Calculated properties

| Formula | Space group | Case | Theory | Remark | Result |
|---|---|---|---|---|---|
| Cs₂Mg₂Te₂Se | No. 12 | - | r2SCAN | - | r2SCAN gap without the coupling 2.95 eV |
| Nb₂V₃Sb₄ | No. 12 | - | r2SCAN | - | magnetic moment 0.00 μB/atom |
| TiSb | No. 198 | - | r2SCAN | - | interband ε2 (0.5 eV) 30; interband ε2 (0.75 eV) 24; interband ε2 (1 eV) 25; interband ε2 (1.25 eV) 25; interband ε2 (1.5 eV) 23; interband ε2 (2 eV) 19 |
| FeCoSi | No. 189 | - | r2SCAN | - | transverse speed of sound in a polycrystal 3.816 km/s; elastic Debye temperature 563.5 K |
| AgGaGeSe₄ | No. 82 | - | r2SCAN | - | powder d 49.4 pm/V; largest d with pump and harmonic polarised alike 67.6 pm/V; Miller ratio 0.164 pm/V |
| KInTe2 | I4/mcm | - | r2SCAN+rVV10 shifted to the HSE06 gap | - | theoretical onset above band gap 0.79 eV; onset of direct absorption at 10 per μm 2.83 eV; direct absorption at 589 nm 0.00 per μm; efficiency of an ideal solar cell 0.5 μm thick by direct absorption 8.1 % |
| AlOF | No. 59 | - | r2SCAN+rVV10 | - | hole mass (along a) 0.60 m_e; hole mass (along b) 1.5 m_e |
| Ba₂In₄GaAl₃ | No. 115 | - | r2SCAN | - | unscreened plasma energy of free electrons 3.59 eV; least unscreened plasma energy over polarisations 1.96 eV; lowest plasmon 11.12 eV; sunlight absorbed by an opaque piece 39 %; daylight through a 10 nm film 15 %; width of hyperbolic range 0.00 eV |
| C₂₇H₃₄N₆RuSi₃ | No. 146 | - | r2SCAN+rVV10 | - | elastic constant (C11) 13.6 GPa; elastic constant (C12) 6.2 GPa; elastic constant (C13) 8.0 GPa; elastic constant (C33) 11.2 GPa; elastic constant (C44) 6.7 GPa; elastic constant (C14) -2.3 GPa |
| Th₃PuN₆ | No. 2 | - | r2SCAN | - | energy above hull 11 meV/atom; cohesive energy 6.59 eV/atom; density 9.96 g/cm³; formation energy with spin-orbit coupling -1.656 eV/atom |
| Li₄MgCd₃ | No. 115 | - | r2SCAN | - | unscreened plasma energy of free electrons 6.86 eV; least unscreened plasma energy over polarisations 6.63 eV; lowest plasmon 2.41 eV; width of clear window above plasmon 0.00 eV; plasmonic quality −ε1/ε2 at 633 nm 4.5; sunlight absorbed by an opaque piece 21 % |
| Y₃Zn₂Ge₄ | No. 12 | - | r2SCAN | - | states at the Fermi level 0.36 per eV per atom |
| CaRh₂Sb₂ | No. 129 | - | r2SCAN | - | density 7.63 g/cm³; cohesive energy 4.35 eV/atom; states at Fermi level 0.509 per eV per atom |
| ScCo₂Al | No. 51 | - | r2SCAN | - | states at the Fermi level per eV per atom of its element (Sc 3d) 0.55; states at the Fermi level per eV per atom of its element (Co 3d) 0.79; states at the Fermi level per eV per atom of its element (Al 3p) 0.22 |
| FeNiRh6 | P4/mmm | - | r2SCAN | - | interband ε2 (3 eV) 15; interband ε2 (5 eV) 4.8 |
| Y₂Co₃Ga | No. 194 | - | r2SCAN with spin–orbit coupling | - | orbital moments (spins along c, Y) -0.003 μB; orbital moments (spins along c, Co) 0.078 μB; orbital moments (spins along a, Co) 0.080 μB |
| AuSiAs | No. 160 | - | r2SCAN | - | electron effective mass 0.19 m_e |
| Rh₄Sb₃As | No. 6 | - | r2SCAN | - | mean Bader basin volume (Rh) 17.1 Å³; mean Bader basin volume (Sb) 19.3 Å³; mean Bader basin volume (As) 17.1 Å³ |
| NbRuAl₂ | No. 123 | - | PBEsol | without LO-TO splitting | highest zone-center phonon 365 cm-1 |
| CdS | No. 160 | 300 K | r2SCAN+rVV10 | - | frequency below which heat is carried (50%) 36 cm-1; frequency below which heat is carried (90%) 72 cm-1 |
| SrMnRhAs₂ | No. 119 | - | r2SCAN | - | formation energy -0.85 eV/atom |
| Fe₂Al₃Si | No. 227 | substitutional Sn impurity at the Fe site, 1-in-8 replacement | MACE-MPA-0 (machine-learned potential) | - | substitution energy 3.43 eV |
| Zr₃Nb₂Zn | No. 99 | spin-orbit: if heavy | r2SCAN | - | logarithmic mean energy of the phonons that couple in r2SCAN, with any correction for spin-orbit coupling 13.1 meV; London penetration depth without defects in r2SCAN, with any correction for spin-orbit coupling 67 nm; coherence length without defects in r2SCAN, with any correction for spin-orbit coupling 36 nm; spread of the superconducting gap over the Fermi surface in r2SCAN, with any correction for spin-orbit coupling 33 %; product of λ and the phonons' mean square energy in r2SCAN, with any correction for spin-orbit coupling 210 meV²; depairing current density without defects 63 MA/cm² |
| MnV₂O₅ | No. 63 | - | r2SCAN+U | - | Neel temperature 116 K; mean field temperature 348 K; Curie Weiss temperature 94 K |